Calculated properties

When HgZn(AsO4)(OH) (#62) is calculated with r2SCAN meta-GGA, the unit-cell volume is 419.4 Å³ and the number of formula units Z is 4. When PbGeF2I2 (R-3m) is calculated with DFT-LDA, the unit-cell volume (hexagonal axes, Z = 3) is 433.3 Å³. When ordered Cs0.8K0.2Br (#139) is calculated with r2SCAN+rVV10, the unit-cell volume is 900.0 Å³ and the number of atoms in the cell is 20. We ran r2SCAN meta-GGA on SnCd3STe3 (P3m1) and found that its unit-cell volume (8 atoms) is 271.8 Å³. We ran HSE06 hybrid DFT on the lithium iron oxide LiFeO2 (#12) and found that its unit-cell volume is 367.6 Å³ and its number of atoms in the cell is 40. When Ti5WZn2 (I4/mmm) is calculated with PET-MAD-S 1.6 (machine-learned potential), the unit-cell volume is 254.1 Å³ and the number of formula units Z is 2. We ran DFT-LDA on intermetallic W2IrRu (#139) and found that its unit-cell volume is 115.9 Å³ and its number of atoms in the cell is 8. When SnGe4Pb7 (#156) is calculated with vdW-DF3-opt1, the unit-cell volume (Z = 1) is 334.6 Å³ and the volume per atom is 27.88 Å³. When the cobalt palladium nickel silicide CoPdNi2Si4 (#6) is calculated with GFN1-xTB (tight binding), the unit-cell volume is 110.2 Å³ and the number of formula units Z is 1. We ran r2SCAN meta-GGA on the lanthanum bismuth telluride LaBiTe (#129) and found that its unit-cell volume is 198.0 Å³, its number of atoms in the cell is 6 and its volume per atom is 33.00 Å³. We ran HSE03+SOC on the francium scandium oxide FrScO2 (#194) and found that its unit-cell volume is 134.7 Å³ and its number of formula units Z is 2. When intermetallic Pt2PbGa2 (#194) is calculated with DFT-LDA, the unit-cell volume is 186.0 Å³, the number of atoms in the cell is 10 and the volume per atom is 18.60 Å³. We ran r2SCAN+rVV10 on Ac3In (Pm-3m) and found that its unit-cell volume is 150.2 Å³ and its number of formula units Z is 1. We ran r2SCAN meta-GGA on La2NiAu3 (Pmm2) and found that its unit-cell volume is 140.0 Å³ and its number of formula units Z is 1. When Nd2Mn2AlGeSi2 (#38) is calculated with r2SCAN meta-GGA, the unit-cell volume is 312.3 Å³ and the number of formula units Z is 2. We ran r2SCAN meta-GGA on the cesium copper vanadium selenide CsCu2VSe4 (#40) and found that its unit-cell volume is 862.1 Å³ and its number of formula units Z is 4. We ran PET-OMat-S+D3(BJ) (machine-learned potential) on C6H8Al2O4 (P-1) and found that its unit-cell volume (20 atoms) is 189.1 Å³. We ran DFT (PBEsol) on ScCu4In (F-43m) and found that its unit-cell volume is 340.1 Å³ and its number of formula units Z is 4. We ran r2SCAN meta-GGA on ScGa(BO3)2 (#148) and found that its unit-cell volume (hexagonal axes, Z = 3) is 278.7 Å³. When Sc2TeSe (#187) is calculated with SG4, the unit-cell volume is 88.19 Å³, the number of formula units Z is 1 and the volume per atom is 22.05 Å³. When Hf3Si2N2 (P63/mmc) is calculated with r2SCAN meta-GGA, the unit-cell volume is 193.3 Å³ and the number of atoms in the cell is 14. When the scandium titanium sulfide ScTi3S6 (#1) is calculated with DFT (PBE), the unit-cell volume (Z = 2) is 371.8 Å³. We ran DFT (PBEsol) on SnGePb (#44) and found that its unit-cell volume is 389.2 Å³ and its number of atoms in the cell is 12. When LiNiO6Cl (#149) is calculated with DFT (PBE), the unit-cell volume (Z = 1) is 89.72 Å³. We ran r2SCAN+D3(BJ) on the scandium indium selenide ScInSe3 (#156) and found that its unit-cell volume (5 atoms) is 138.5 Å³. We ran MACE-MPA-0 (machine-learned potential) on HfZr2SiO8 (R-3m) and found that its unit-cell volume (hexagonal axes) is 375.3 Å³, its number of formula units Z is 3 and its volume per atom is 10.42 Å³. When the silver copper manganese fluoride AgCuMnF6 (#102) is calculated with PBE+U, the unit-cell volume (Z = 2) is 241.6 Å³. When intermetallic Pt3Au2Cu (#164) is calculated with HSEsol, the unit-cell volume is 89.93 Å³ and the number of atoms in the cell is 6. When CsSrBrCl2 (#123) is calculated with DFT (PBE), the unit-cell volume (5 atoms) is 197.4 Å³. When intermetallic Co4CuAl3 (#99) is calculated with DFT (PBEsol), the unit-cell volume is 94.28 Å³ and the number of atoms in the cell is 8. We ran r2SCAN meta-GGA on intermetallic BaCdAu2Ga (#119) and found that its unit-cell volume (Z = 2) is 246.2 Å³ and its volume per atom is 24.62 Å³. When intermetallic Ca2Au3Pb2 (#166) is calculated with r2SCAN+rVV10, the unit-cell volume (hexagonal axes, Z = 6) is 989.9 Å³.